Ba1 La1 N1 O1 [R3m, no. 160] | PBEsol | volume of the unit cell (hexagonal axes, Z = 3) 232.3 Å³
Bi2 O6 Pb1 Zr1 [R3, no. 146] | HSE06 | volume of the unit cell (hexagonal axes) 481.8 Å³ | number of formula units Z 3
Zn3GeSSe2Te [Pm] | optB86b-vdW | volume of the unit cell 189.8 Å³ | number of atoms in the cell 8
sodium ferrate(VI) (Na2FeO4) [Fd-3m, no. 227] | PBE | volume of the unit cell 720.2 Å³ | number of formula units Z 8
Sc2In3YP6 [P3m1] | PBEsol | volume of the unit cell (Z = 1) 239.9 Å³ | volume per atom 19.99 Å³
MnSb2O6 [P-31m] | r²SCANh | volume of the unit cell 108.5 Å³ | number of atoms in the cell 9
Co3 Ni1 Si8 [Pmmm, no. 47] | PET-OMAD-S (machine-learned potential) | volume of the unit cell 150.7 Å³ | number of formula units Z 1
Ag2 Lu1 [I4/mmm, no. 139] | PET-OMATPES (a learned potential that was trained on r²SCAN), at its own relaxed structure and not DFT's | volume of the unit cell (Z = 2) 119.9 Å³
As2 Ni7 Sb2 V1 [I4/mmm, no. 139] | r²SCAN | volume of the unit cell 362.2 Å³ | number of formula units Z 2
Ag1 Ba2 Cd2 Cu1 S5 [Cm, no. 8] | r²SCANh+SOC | volume of the unit cell 523.5 Å³ | number of formula units Z 2 | volume per atom 23.79 Å³
Ca5Se4Te [I4/m] | HSE06 | volume of the unit cell 549.7 Å³ | number of atoms in the cell 20 | volume per atom 27.48 Å³
Hf2 Lu1 O8 Ta1 [P1, no. 1] | r²SCAN | volume of the unit cell 139.7 Å³ | number of atoms in the cell 12